Computed values

At the SevenNet-0 (machine-learned potential) level, Rb2IrCl2Br4 (space group I4/mmm) shows a unit cell volume (Z = 2) of 597.3 Å³.
At the r²SCAN+rVV10 level, As2TeS2 (space group P4/mbm) shows a unit cell volume (Z = 2) of 240.4 Å³.
According to DFT (PBEsol), W7Mo (space group Pm-3) has a unit cell volume of 127.1 Å³ and a number of formula units Z of 1.
At the DFT (LDA) level, SnSiGe2 (space group P-4m2) shows a unit cell volume of 94.69 Å³, a number of formula units Z of 1 and a volume per atom of 23.67 Å³.